Calculated properties

Within DFT (LDA), gallium vanadium nitride (GaV₄N₃) [P6₃/mmc] is found to have a conventional cell volume (Z = 2) of 151.2 Å³.
Within DFT-HSE06, cesium rubidium gold iodide (Cs₃Rb₃Au₄I₂) [C2/m] is found to have a conventional cell volume of 1230 Å³ and a number of atoms in the cell of 24.
niobium chromium selenide (NbCr₂Se₆) [C2/m] was studied in rev-vdW-DF2, where its conventional cell volume (Z = 2) equals 370.2 Å³.
Ga₃SiCN₃ [Pm] was studied in SCAN+rVV10, where its conventional cell volume (8 atoms) equals 87.85 Å³ and its volume per atom equals 10.98 Å³.
Within DFT-PBEsol, Y3GaO6 [Cmc21] is found to have a conventional cell volume of 521.6 Å³, a number of atoms in the cell of 40 and a volume per atom of 13.04 Å³.
Within r2SCAN+rVV10, BaCuSeF [P4/nmm] is found to have a conventional cell volume of 160.4 Å³ and a number of formula units Z of 2.
Within revPBE, beta-SeCl₄ (remark: it relaxed far from the starting structure) is found to have a conventional cell volume of 4049 Å³ and a number of atoms in the cell of 80.
Pb4CdTeS4 [Immm] was studied in DFT-r2SCAN, where its conventional cell volume (20 atoms) equals 537.1 Å³ and its volume per atom equals 26.86 Å³.